DFT results

DFT-r2SCAN predicts that Y5In2Ge [I4/mcm, #140] has a D(E_F) of 0.76 per eV per atom.
DFT-r2SCAN predicts that Ca2Zn5Si3 [P-4m2, #115] has a D(E_F) of 0.32 per eV per atom.
DFT-r2SCAN predicts that La2Rh4SnSb3 [P-4m2, #115] has a D(E_F) of 0.52 per eV per atom.
DFT-r2SCAN predicts that CrRh [C2/m, #12] has a D(E_F) of 0.75 per eV per atom.
DFT-r2SCAN predicts that Ti4Ta4Mo3 [C2/m, #12] has a D(E_F) of 0.97 per eV per atom.
DFT-r2SCAN predicts that Nb2WSi6 [C222, #21] has a D(E_F) of 0.28 per eV per atom.
DFT-r2SCAN gives Ca3La2Ag4 [P-3m1, #164] a D(E_F) of 0.73 per eV per atom.
DFT-r2SCAN predicts that Ni10Sn5P3 [P-1, #2] has a D(E_F) of 0.39 per eV per atom.
DFT-r2SCAN predicts that Sr2RuNbO6 [I4/m, #87] has a D(E_F) of 0.27 per eV per atom.
DFT-r2SCAN gives Ba3In2 [P43212, #96] a D(E_F) of 0.85 per eV per atom.
DFT-r2SCAN predicts that HgIn [R-3m, #166] has a D(E_F) of 0.43 per eV per atom.
r2SCAN+rVV10 gives Sb [I41/amd, #141] a D(E_F) of 0.51 per eV per atom.
DFT-r2SCAN predicts that YSc5As6 [C2/m, #12] has a D(E_F) of 0.10 per eV per atom.
r2SCAN+rVV10 gives Cs2InBi2 [C2/m, #12] a D(E_F) of 0.30 per eV per atom.
DFT-r2SCAN predicts that SrAuGa [P-6m2, #187] has a D(E_F) of 0.53 per eV per atom.
DFT-r2SCAN predicts that Ni12Pt3Al [P4/mmm, #123] has a D(E_F) of 1.12 per eV per atom.
DFT-r2SCAN gives Ag3Zn6Al [P21/m, #11] a D(E_F) of 0.24 per eV per atom.
r2SCAN+rVV10 predicts that Ba2RhP [Amm2, #38] has a D(E_F) of 0.20 per eV per atom.
DFT-r2SCAN predicts that IrPd3In4 [P4/mmm, #123] has a D(E_F) of 0.28 per eV per atom.
r2SCAN+rVV10 gives La4P2SeCl [P2/m, #10] a D(E_F) of 0.42 per eV per atom.
DFT-r2SCAN gives Ca3Cu2Al3 [Pnma, #62] a D(E_F) of 0.56 per eV per atom.
DFT-r2SCAN predicts that Hf9W4Se [P63/mmc, #194] has a D(E_F) of 0.73 per eV per atom.
DFT-r2SCAN gives Sc4NiZn3 [P4/mmm] a D(E_F) of 0.72 per eV per atom.
DFT-r2SCAN predicts that Sr6Zn5Ga [Cmmm, #65] has a D(E_F) of 0.66 per eV per atom.